r²SCAN run on rhombohedral Ni3RhGa4 [#146] finished: electrons per atom (filled shells, Ga 4p) = 2.3, band centre from the Fermi level (filled shells, Ga 4p) = -4.16 eV
r2SCAN+rVV10 run on AuTeO4 [Cmmm] finished: electrons per atom (filled shells, Au 5d) = 9.0, band centre from the Fermi level (filled shells, Au 5d) = -3.82 eV, electrons per atom (filled shells, Te 5s) = 1.0, band centre from the Fermi level (filled shells, Te 5s) = -11.43 eV, electrons per atom (filled shells, Te 5p) = 1.4, band centre from the Fermi level (filled shells, Te 5p) = -7.34 eV
r²SCAN run on Sm3Os [Pnma] finished: electrons per atom (filled shells, Sm 5d) = 2.1, band centre from the Fermi level (filled shells, Sm 5d) = -1.72 eV, electrons per atom (filled shells, Os 5d) = 7.2, band centre from the Fermi level (filled shells, Os 5d) = -2.08 eV
r2SCAN+rVV10 run on Sr8Bi5Cl [I-4] finished: electrons per atom (filled shells, Bi 6s) = 1.8, band centre from the valence band top (filled shells, Bi 6s) = -9.93 eV, electrons per atom (filled shells, Bi 6p) = 4.9, band centre from the valence band top (filled shells, Bi 6p) = -1.37 eV, electrons per atom (filled shells, Cl 3p) = 5.8, band centre from the valence band top (filled shells, Cl 3p) = -5.37 eV
r²SCAN run on monoclinic YbAu2In4 [#11] finished: electrons per atom (filled shells, In 5s) = 1.1, band centre from the Fermi level (filled shells, In 5s) = -5.77 eV, electrons per atom (filled shells, In 5p) = 2.1, band centre from the Fermi level (filled shells, In 5p) = -3.38 eV
r2SCAN+U+rVV10 run on CsFeI4 [Ccce] finished: electrons per atom (filled shells, Cs 5p) = 6.0, band centre from the valence band top (filled shells, Cs 5p) = -7.36 eV, electrons per atom (filled shells, Fe 3d) = 6.1, band centre from the valence band top (filled shells, Fe 3d) = -5.44 eV, electrons per atom (filled shells, I 5p) = 5.5, band centre from the valence band top (filled shells, I 5p) = -1.34 eV
r²SCAN run on orthorhombic Y3GeC [#63] finished: electrons per atom (filled shells, Y 4d) = 1.9, electrons per atom (filled shells, Ge 4s) = 1.4, band centre from the Fermi level (filled shells, Ge 4s) = -8.31 eV, electrons per atom (filled shells, Ge 4p) = 3.2, band centre from the Fermi level (filled shells, Ge 4p) = -2.06 eV, electrons per atom (filled shells, C 2p) = 3.4
r2SCAN+rVV10 run on triclinic C29H29NO8S2 [#1] finished: electrons per atom (filled shells, C 2p) = 2.8, band centre from the valence band top (filled shells, C 2p) = -4.39 eV, electrons per atom (filled shells, H 1s) = 0.7, band centre from the valence band top (filled shells, H 1s) = -5.05 eV, electrons per atom (filled shells, O 2p) = 4.6, band centre from the valence band top (filled shells, O 2p) = -3.57 eV
r2SCAN+rVV10 run on orthorhombic MgInCl3 [#62] finished: electrons per atom (filled shells, In 5s) = 1.9, band centre from the valence band top (filled shells, In 5s) = -2.09 eV, electrons per atom (filled shells, In 5p) = 0.8, electrons per atom (filled shells, Cl 3p) = 5.6, band centre from the valence band top (filled shells, Cl 3p) = -3.13 eV
r²SCAN run on cubic LaAuZnIn [#216] finished: electrons per atom (filled shells, La 5d) = 2.6, band centre from the Fermi level (filled shells, La 5d) = -2.81 eV, electrons per atom (filled shells, La 4f) = 0.2, band centre from the Fermi level (filled shells, La 4f) = -1.99 eV, electrons per atom (filled shells, Au 5d) = 9.6, band centre from the Fermi level (filled shells, Au 5d) = -4.86 eV
r²SCAN run on trigonal Ba5Ga6H2 [#165] finished: electrons per atom (filled shells, H 1s) = 1.6, band centre from the valence band top (filled shells, H 1s) = -3.45 eV
r²SCAN run on tetragonal La2TiIr3P4 [#115] finished: electrons per atom (filled shells, Ir 5d) = 8.0, band centre from the Fermi level (filled shells, Ir 5d) = -3.42 eV, electrons per atom (filled shells, P 3p) = 3.5, band centre from the Fermi level (filled shells, P 3p) = -4.67 eV